Computed values

We ran r2SCAN+rVV10 on arsenic(III) selenide (As<sub>2</sub>Se<sub>3</sub>) in R-3m, No. 166 and found that its magnetic moment is 0.00 μB per formula unit.
When Li<sub>3</sub>(BF<sub>4</sub>)F<sub>2</sub> in P-3m1, No. 164 is calculated with DFT-r2SCAN, the magnetic moment is 0.00 μB per formula unit.
We ran DFT-r2SCAN on CsCrO3F in P-1 and found that its magnetic moment is 0.00 μB per formula unit.
We ran PBE0 on NaLuHgF<sub>6</sub> in P3, No. 143 and found that its magnetic moment is 0.00 μB per formula unit.
We ran r2SCANh on CuMg<sub>14</sub>BS<sub>16</sub> in Cm, No. 8 and found that its magnetic moment is 0.00 μB per formula unit.
When Ac<sub>3</sub>AlN in Pm-3m, No. 221 is calculated with DFT-r2SCAN, the magnetic moment is 0.00 μB per formula unit.
When Ti<sub>2</sub>CrMn<sub>2</sub>Fe in C2/m, No. 12 is calculated with vdW-DF-cx (remark: doubtful; another spin order may be lower), the magnetic moment is 2.50 μB per formula unit.
When Mg<sub>4</sub>Zr<sub>5</sub> in P6<sub>3</sub>mc, No. 186 is calculated with DFT-r2SCAN, the magnetic moment is 0.00 μB per formula unit.